Calculated properties

orthorhombic intermetallic SrNiRhAl$_{5}$ (Imm2)
functional: DFT (r2SCAN)
strontium electric field gradient (V$_{zz}$): 6.52 ×10²¹ V/m²
EFG asymmetry parameter η at the Sr site: 0.18
Sr NQCC (absolute value): 48.1 MHz
highest zero-field quadrupole resonance frequency of the Sr nuclei: 7.99 MHz
nickel electric field gradient (V$_{zz}$): -1.82 ×10²¹ V/m²
EFG asymmetry parameter η at the Ni site: 0.68